Calculated properties

Ca3Ir4Ge4 (I-43m) was studied in r2SCAN meta-GGA, where its magnetic moment equals 0.00 μB per formula unit.

Within r2SCAN meta-GGA, SrAg₂SiTe₄ (I222, #23) is found to have a magnetic moment of 0.00 μB per formula unit.

Within DFT (PBE), Ba₃SiO₄Te (P3m1, #156) is found to have a net magnetic moment of 0.00 μB per formula unit.

Within r2SCAN meta-GGA, ReMg₂Li₃O₆ (C2/m, #12) is found to have a total magnetic moment per formula unit of 0.00 μB.

Within HSE06 hybrid DFT, TaCN₃ (R3̄c, #167) is found to have a M_tot per f.u. of 0.00 μ_B.

Within r2SCAN meta-GGA, Ga₃Cr₄Ti₂C₃ (C2/c, #15) is found to have a magnetic moment of 0.00 μB per formula unit.

Within DFT (PBEsol), CoPdGe₂ (Pmm2, #25) is found to have a magnetic moment per formula unit of 0.24 μB.

Within r²SCAN+rVV10+SOC, PdMo₂Te₃Se₃ (R3, #146) is found to have a total spin moment per formula unit of 0.31 μB.

TlSe-type GaInTe₂ was studied in r²SCAN+rVV10, where its magnetic moment equals 0.00 μB per formula unit.

Within DFT (PBEsol), CoVO(PO4) (C2/c) is found to have a total magnetic moment per formula unit of 1.00 μB.

Within r2SCAN meta-GGA, AlInO₃ (R3̄, #148) is found to have a magnetic moment of 0.00 μB per formula unit.

Y₂SiTe (R3̄m, #166) was studied in HSE06 hybrid DFT, where its net magnetic moment equals 0.00 μB/formula unit.

Co₃IrRu (Imm2, #44) was studied in HSE06 hybrid DFT (remark: another spin order may be lower), where its net magnetic moment equals 8.63 μB per formula unit.

SrGe₂ (I4₁/amd, #141) was studied in r2SCAN meta-GGA, where its magnetic moment equals 0.00 μB per formula unit.

Within DFT (PBEsol), Ni₂ScLuB₈ (Amm2, #38) is found to have a M_tot per f.u. of 0.00 μ_B.

Ba2CdF6 (Immm) was studied in r2SCAN meta-GGA, where its net magnetic moment equals 0.00 μB per formula unit.

Within r²SCAN+rVV10, RbN₄Br (P4/mmm, #123) is found to have a magnetic moment of 0.00 μB per formula unit.

Within r2SCAN meta-GGA, SnRuSr₂O₆ (I4/m, #87) (remark: another spin order may be lower) is found to have a magnetic moment per formula unit of 2.0 μB.

Within r2SCAN meta-GGA, MoNbB₂ (Amm2, #38) is found to have a magnetic moment per formula unit of 0.00 μB.

GaYb (I4/mmm, #139) was studied in r2SCAN meta-GGA, where its total spin moment equals 0.00 μB/formula unit.

Within r²SCAN+SOC, GaNiPdMn (I4̄m2, #119) (remark: another spin order may be lower) is found to have a total magnetic moment per formula unit of 4.50 μB.

RbIrTeO6 (P312) was studied in r2SCAN meta-GGA, where its magnetic moment equals 0.00 μB per formula unit.

Within optB86b-vdW, Mn₃CoFe₂ (P2/m, #10) is found to have a net magnetic moment of 0.00 μB/formula unit.

Within r2SCAN meta-GGA, WTiC₂ (P6̄m2, #187) is found to have a net moment of 0.00 μB/formula unit.

Cr₃KSe₂S₃ (C2/m, #12) was studied in r2SCAN meta-GGA, where its magnetic moment per formula unit equals 3.00 μB.

Within r2SCAN meta-GGA, corundum-type Rh₂O₃ is found to have a M_tot per f.u. of 0.00 μ_B.

Within r2SCAN meta-GGA, Rh₂AlNa₂O₆ (C2/m, #12) is found to have a total spin moment per formula unit of 0.00 μB.

Within r2SCAN meta-GGA, PdTi₃O (I4/mcm, #140) is found to have a magnetic moment of 1.32 μB per formula unit.

Mg₂SrN₂ (P3̄m1, #164) was studied in HSEsol, where its total spin moment per formula unit equals 0.00 μB.

Within DFT (PBE), Zn₂SrAs₂ (P3̄m1, #164) is found to have a M_tot of 0.00 μB per formula unit.

Zn₈NbTi₃ (P3m1, #156) was studied in DFT (PBEsol) (remark: other calculations of this phase find no net moment), where its net moment equals 3.09 μB/formula unit.

Within r²SCAN+rVV10, AlHf₆P₂ (P4/ncc, #130) is found to have a total spin moment of 0.00 μB/formula unit.